DFT results

[r2SCAN+rVV10] Tl₂(OH)Br in No. 11: E_hull = 18 meV/atom, atomization energy per atom = 3.17 eV per atom, calculated density = 7.57 g/cm^3, formation energy E_f calculated with spin–orbit coupling (SOC) = -0.834 eV per atom
[r2SCAN+U] Ca₂VWO₆ (calcium vanadium tungsten oxide) in No. 12: E_hull = 21 meV/atom, calculated density = 5.82 g/cm^3
[r2SCAN+rVV10] Rb₂Hg₂CdSe₄ (rubidium mercury cadmium selenide) in No. 12: E_hull = 44 meV/atom, atomization energy per atom = 2.47 eV per atom, calculated density = 6.32 g/cm^3, formation energy E_f calculated with spin–orbit coupling (SOC) = -0.776 eV per atom
[r2SCAN+rVV10] Ga₂AlSb₃ (gallium aluminum antimonide) in No. 119: E_hull = 3 meV/atom, atomization energy per atom = 3.25 eV per atom, calculated density = 5.13 g/cm^3, formation energy E_f calculated with spin–orbit coupling (SOC) = -0.212 eV per atom
[r2SCAN+rVV10] Ba₃Sr₃As₂P₄ in No. 189: E_hull = 11 meV/atom, atomization energy per atom = 4.01 eV per atom, calculated density = 4.18 g/cm^3
[r2SCAN] TlSc(SO₄)₂ in No. 12: E_hull = 0.0 meV/atom, atomization energy per atom = 4.91 eV per atom, calculated density = 3.91 g/cm^3, formation energy E_f calculated with spin–orbit coupling (SOC) = -1.994 eV per atom
[r2SCAN+U] SrMgV(PO₄)₂ in No. 2: E_hull = 18 meV/atom, calculated density = 3.74 g/cm^3
[r2SCAN+rVV10] Cs₃Sr₂CaCl₉ (cesium strontium calcium chloride) in No. 164: E_hull = 24 meV/atom, atomization energy per atom = 4.03 eV per atom, calculated density = 3.05 g/cm^3
[r2SCAN] creedite (Ca₃Al₂(SO₄)(OH)₂F₈·2H₂O): E_hull = 0.0 meV/atom, atomization energy per atom = 4.85 eV per atom, calculated density = 2.75 g/cm^3 [experiment: density 2.738 g/cm³ (creedite, single crystal, calculated from X-ray cell)]
[r2SCAN] intermetallic Y₅Zr₃ in No. 65: E_hull = 171 meV/atom, atomization energy per atom = 4.54 eV per atom, calculated density = 5.22 g/cm^3
[r2SCAN+U] Rb₂MnU₃O₁₁ (rubidium manganese uranium oxide) in No. 167: E_hull = 0.0 meV/atom, calculated density = 7.24 g/cm^3
[r2SCAN+U] LiVSi₂O₆ clinopyroxene in No. 15: E_hull = 0.0 meV/atom, calculated density = 3.36 g/cm^3
[r2SCAN+U] SrCoNbO₅ (strontium cobalt niobium oxide) in No. 15: E_hull = 82 meV/atom, calculated density = 4.88 g/cm^3
[r2SCAN+rVV10] MgCl₂·6H₂O in No. 12: E_hull = 1 meV/atom, atomization energy per atom = 3.64 eV per atom, calculated density = 1.67 g/cm^3 [experiment: density 1.56 g/cm³ (monoclinic, 298 K)]
[r2SCAN+rVV10] VN₃S₂Cl₂ in No. 2: E_hull = 325 meV/atom, atomization energy per atom = 3.91 eV per atom, calculated density = 2.52 g/cm^3
[r2SCAN] LaCm(PO₄)₂ in No. 119: E_hull = 31 meV/atom, atomization energy per atom = 6.30 eV per atom, calculated density = 5.96 g/cm^3, total magnetic moment = 7 μB per formula unit, formation energy E_f calculated with spin–orbit coupling (SOC) = -3.188 eV per atom